Formula  Symmetry  Theory  Result
ordered AlP0.6Sb0.4  I-4m2  DFT (PBEsol)  cell volume (20 atoms) 472.4 Å³
W3Ru  Immm  HSE06 hybrid DFT  cell volume V (8 atoms) 122.4 Å³; volume per atom 15.30 Å³
CaO3Si  R-3  r2SCAN meta-GGA  cell volume V (hexagonal axes, Z = 18) 1193 Å³; volume per atom 13.26 Å³
ordered Sr1.5Ca0.5Zn  P4/mmm  r2SCAN meta-GGA  unit cell volume (6 atoms) 214.2 Å³